Simulation summary

r²SCAN with independent particles and HSE06's gap gives BeBa<sub>3</sub>O<sub>3</sub>Te (P6<sub>3</sub>/mmc) an electronic permittivity by independent particles of 3.92, a Abbe number of 17.8, a spread of the onset of absorption between polarisations of 0.02 eV and an absorption coefficient at 589 nm of 0.00 per μm. r²SCAN+rVV10 with independent particles and HSE06's gap gives Ag<sub>3</sub>NaTe<sub>4</sub> (Pnma) an electronic permittivity by independent particles of 12.30, a spread of the onset of absorption between polarisations of 0.25 eV, a limiting solar efficiency of a film 30 nm thick of 14.5 % and an absorption coefficient at 589 nm of 42.16 per μm. r²SCAN+rVV10 with independent particles and HSE06's gap gives zinc phosphorus trisulfide (Zn<sub>2</sub>P<sub>2</sub>S<sub>6</sub>) (C2/m) an electronic permittivity by independent particles of 6.22, a Abbe number of 17.1, a spread of the onset of absorption between polarisations of 0.35 eV, a limiting solar efficiency of a film 500 nm thick of 0.6 % and an absorption coefficient at 589 nm of 0.00 per μm. r²SCAN+rVV10 with independent particles and HSE06's gap gives Rb<sub>2</sub>SeBr<sub>4</sub> (P4/mmm) an electronic permittivity by independent particles of 3.84, a spread of the onset of absorption between polarisations of 2.38 eV, a limiting solar efficiency of a film 500 nm thick of 0.2 % and an absorption coefficient at 589 nm of 0.00 per μm.